Computed values

With r2SCAN+SOC, we obtain for K$_2$SeS$_2$O$_6$ in P2$_1$/c, No. 14 a valence spin splitting of 0.00 meV, a valence spin splitting coefficient α of 0.00 eV Å, a conduction spin splitting of 0.00 meV and a conduction spin splitting coefficient α of 0.00 eV Å.
With DFT (PBEsol), we obtain for CrTi$_3$HfN$_4$ in Cm, No. 8 a density of states within about 0.4 eV of the Fermi level of 0.391 states/eV per atom, a spin polarisation near the Fermi level of -10.60 %, a largest spin moment on one atom of 0.490 μB and an energy of mixing from Ti4CrN4 and Hf4CrN4 in the I4/m structure of 23.61 meV/atom.
With r2SCAN meta-GGA, we obtain for Zr7N8 in P-1 an elastic constant (C24) of 8.1 GPa, an elastic constant (C25) of 13.0 GPa, an elastic constant (C26) of 21.5 GPa, an elastic constant (C34) of -17.8 GPa, an elastic constant (C35) of 9.3 GPa and an elastic constant (C36) of -15.1 GPa.
With r2SCAN+U, we obtain for Co$_2$Rb$_3$F$_9$ in C2, No. 5 an electrons per atom (filled shells, Rb 4p) of 6.0, a band centre from the valence band top (filled shells, Rb 4p) of -7.05 eV, an electrons per atom (filled shells, Co 3d) of 6.6, a band centre from the valence band top (filled shells, Co 3d) of -4.20 eV, an electrons per atom (filled shells, F 2p) of 5.7 and a band centre from the valence band top (filled shells, F 2p) of -1.89 eV.
Calculations on CuNiPdSe4 in Imma with r2SCAN meta-GGA yield a quadrupole coupling size (Ni) of 8.00 MHz and a highest NQR line (Ni) of 4.04 MHz.
With rVV10, we obtain for SiAs in R3m, No. 160 a shear modulus (Hill average) of 24.34 GPa, a Young's modulus (Hill average) of 60.19 GPa, an elastic constant C11 of 134.6 GPa, an elastic constant C12 of 29.49 GPa and an elastic constant C13 of 12.89 GPa.
With r2SCAN meta-GGA, we obtain for TiZr$_2$Pb$_3$O$_9$ in P3m1, No. 156 an electron Frohlich coupling of 3.71, an electron polaron binding of 232 meV, an electron polaron mass of 5.7 m_e, a hole Frohlich coupling of 2.45, a hole polaron binding of 150 meV and a hole polaron mass of 1.5 m_e.
Calculations on Sc2Fe2Ga2C in C2/m with r2SCAN meta-GGA yield a net moment of 0.00 μB/atom.
With r2SCAN+SOC, we obtain for electrons in the conduction band of SiO$_2$ in I-42d, No. 122 a Seebeck coefficient at 600 K (doping 1e+18 per cm³) of -506 μV/K, a Seebeck coefficient at 600 K (doping 1e+19 per cm³) of -310 μV/K and a Seebeck coefficient at 600 K (doping 1e+20 per cm³) of -133 μV/K.
Calculations on Sn$_3$SrS$_4$ in Pm, No. 6 with strained cells' levels (r2SCAN, without spin-orbit coupling) yield an electrons' deformation potential of 1.8 eV.
With r2SCAN+D3(BJ)-ATM, we obtain for double perovskite CaHe$_2$ZrF$_6$ (remark: doubtful) a hole mass (harmonic mean over directions) of 4.600 m_e.
Calculations on Hf$_3$Sc$_4$O$_{12}$ in P-1, No. 2 with r2SCAN meta-GGA (remark: without LO-TO splitting) yield a top optical phonon of 763 cm-1.
With r2SCAN+rVV10, we obtain for Bi$_4$Au$_3$Y$_3$ in I-43d, No. 220 a bulk modulus of 81 GPa.
With r2SCAN meta-GGA, we obtain for Rh substituting for Ni in BaNiO3 in P63mc (1 in 6) (remark: doubtful) a net spin moment of the cell of 1 μB and a largest spin moment on one atom of 0.609 μB.
Calculations on A-site-ordered perovskite V$_4$Cu$_3$NaO$_{12}$ with r2SCAN meta-GGA yield an interband ε2 (3 eV) of 6.3 and an interband ε2 (5 eV) of 5.2.
Calculations on SnLi$_2$SSe$_2$ in Imm2, No. 44 with TPSS yield a mean electron mass of 0.31 m_e.
Calculations on a P6$_3$/mmc V$_2$GaC (0001)/R-3 Ba$_2$BiSbO$_6$ (10-11) junction with r2SCAN+rVV10 (remark: this method failed a lab check: work of separation) yield a work of separation of 3.27 J/m².
Calculations on the (111) surface of K in P63/mmc with r2SCAN meta-GGA yield a work function of 2.31 eV. In the lab, K (bcc, Im-3m) shows a work function of 2.24 eV.
Calculations on CrSr$_3$N$_3$ in Cmcm, No. 63 with HSE06 hybrid DFT yield a sizes of the largest moments within atomic spheres (Cr) of 0.80 μB.
Calculations on Au$_2$YSi$_2$ in P4/nmm, No. 129 with r2SCAN meta-GGA yield a states at Fermi level with spin-orbit coupling of 0.30 per eV per atom.
With r2SCAN meta-GGA, we obtain for CdMg$_4$S$_5$ in I-4m2, No. 119 (remark: signs depend on the cell's orientation) an electrons' part of the Pockels coefficient (r51) of 0.80 pm/V and an electrons' part of the Pockels coefficient (r13) of 0.79 pm/V.
Calculations on infinite-layer FeCaO$_2$ in P4/mmm, No. 123 (keeping the CaCuO$_2$ lattice) with HSE06 hybrid DFT yield a lowest optical phonon at the zone centre (negative if imaginary) of -268.8 cm⁻¹.
With r2SCAN meta-GGA, we obtain for CuRhSr$_3$ in P2$_1$/m, No. 11 a shear modulus of 12.6 GPa, a Young's modulus of 32.1 GPa, a Poisson ratio of 0.28, a density of 4.48 g/cm³, a hydrostatic bulk modulus of 21.7 GPa and a universal anisotropy index of 3.2.
Calculations on Ru$_3$CrSi$_4$ in R3, No. 146 (double counting: fixed, bands: pbesol, kelvin: 600) with PBEsol+DMFT at 600 K with a fixed double counting yield a magnetic ions' share of the states at the poorer edge of the gap by DMFT, taken as 0 if there is no gap or a wide band sets it of 0.00 %.